First-principles data

Calculations on Ga5Pd2Y4 (P2/m) with r²SCAN yield a small-sphere absorption in water over the 400–700 nm range of 20 μm²/μm³ and a small-sphere absorption in water over the 700–1350 nm range of 4.8 μm²/μm³.
With r2SCAN with HSE06 band edges, we obtain for amorphous Al2O3 with a crystalline Hf3Zr metal gate, interfacial oxygen 7 nm⁻² (remark: a learned potential made the glass; doubtful) a barrier height ΦBp of 4.833 eV.
Calculations on MgBe2Te3 (Cc) with phonons at Γ and the response to a field (r2SCAN+rVV10) yield a static dielectric constant εs (AMSET input) of 8.2 and an effective polar-optical-phonon (POP) energy of 46 meV.
Calculations on C14H4Cl2N2O6 (P21/c) with r2SCAN+rVV10 yield an electron effective mass me* along the b direction of 7.8 m_0, an effective electron mass at 7° to the c direction of 8.8 m_0 and an effective electron mass at 7° to the a* axis of 28 m_0.
Calculations on CaNiPdGeSi (Pma2) (2 + 2 superlattice) with HISS yield a computed bandgap energy of 0.00 eV.
Calculations on NiSn2F6 (C2/c) with r2SCAN+U yield a me* (DOS) of 1.7 m_0, an effective density of states for electrons at T = 300 K of 5.6e+19 cm⁻³, an energy separation to the next conduction band of the same spin of 0.21 eV, an effective mass of a hole (m*h) of 4.3 m_0, a hole DOS effective mass of 8.2 m_0 and a Nv at 300 K of 5.9e+20 cm⁻³.
Calculations on AcCs3Sb2Te6 (C2/m) with r2SCAN+rVV10 yield a distance between the nearest antimony and tellurium atoms of 3.11 Å, a distance between the nearest actinium and tellurium atoms of 3.31 Å and a distance between the nearest cesium and tellurium atoms of 3.71 Å.
Calculations on CaMg5P4 (P-3m1) with r²SCAN yield a mh* (harmonic average over directions) of 0.361 m_0.
Calculations on Bi2SeSi2 (Cm) with r2SCAN+rVV10 yield a ΔEf of -0.07 eV/atom.
With r2SCAN+U, we obtain for spinel ZnFe2O4 (Fd-3m) a magnetic moment per atom of 0.00 Bohr magnetons per atom.
Calculations on CoRuTiZn (F-43m) with r²SCAN yield a density of states at the Fermi level of 0.90 per eV per atom.
Calculations on ScNiIr (Imma) with r²SCAN yield a ΔEf of -0.73 eV/atom.
Calculations on C5H9N3S (P-1) with r2SCAN+rVV10 shifted to the HSE06 gap yield a computed blueshift of the absorption onset from the bandgap of 0.12 eV, an energy at which direct absorption first reaches 10 per micrometre of 3.62 eV, a direct absorption coefficient at 589 nm of 0.00 per μm and an ideal solar cell efficiency η (thickness L = 0.5 μm, direct absorption) of 0.8 %.
With r²SCAN, we obtain for Co3S8 (R-3) a C15 of -0.7 GPa.
With r2SCAN with HSE06 band edges, we obtain for amorphous HfO2 with a HfZn metal gate (remark: a learned potential made the glass; doubtful) a barrier height ΦBp of 4.303 eV.
With r²SCAN, we obtain for CuLaPtSn2 (I-4m2) a density of states at the Fermi level of 0.38 per eV per atom.